DFT results

r²SCAN+rVV10 gives defect chalcopyrite Al₂CdTe₄ in No. 82 a phonon contribution to the entropy (T = 50 K) of 51.8 J/(mol K), a phonon contribution to the entropy (T = 100 K) of 119.0 J/(mol K), a phonon contribution to the entropy (T = 200 K) of 214.2 J/(mol K), a phonon contribution to the entropy (T = 298 K) of 277.9 J/(mol K), a phonon contribution to the entropy (T = 600 K) of 396.2 J/(mol K) and a phonon contribution to the entropy (T = 1000 K) of 484.4 J/(mol K). r²SCAN+rVV10 predicts that CsLaZnTe₃ (cesium lanthanum zinc telluride) in No. 63 has a phonon contribution to the entropy (T = 50 K) of 63.0 J/(mol K), a phonon contribution to the entropy (T = 100 K) of 138.6 J/(mol K), a phonon contribution to the entropy (T = 200 K) of 233.4 J/(mol K), a phonon contribution to the entropy (T = 298 K) of 291.0 J/(mol K), a phonon contribution to the entropy (T = 600 K) of 394.8 J/(mol K) and a phonon contribution to the entropy (T = 1000 K) of 471.0 J/(mol K). r²SCAN predicts that BaRuSbO6 in P312 has a phonon contribution to the entropy (T = 50 K) of 18.9 J/(mol K), a phonon contribution to the entropy (T = 100 K) of 55.8 J/(mol K), a phonon contribution to the entropy (T = 200 K) of 126.0 J/(mol K), a phonon contribution to the entropy (T = 298 K) of 187.2 J/(mol K), a phonon contribution to the entropy (T = 600 K) of 321.3 J/(mol K) and a phonon contribution to the entropy (T = 1000 K) of 430.2 J/(mol K). r²SCAN+rVV10 predicts that HgTlAsS₃ in No. 64 has a phonon contribution to the entropy (T = 50 K) of 59.4 J/(mol K), a phonon contribution to the entropy (T = 100 K) of 116.4 J/(mol K), a phonon contribution to the entropy (T = 200 K) of 196.8 J/(mol K), a phonon contribution to the entropy (T = 298 K) of 250.8 J/(mol K), a phonon contribution to the entropy (T = 600 K) of 351.6 J/(mol K) and a phonon contribution to the entropy (T = 1000 K) of 427.2 J/(mol K).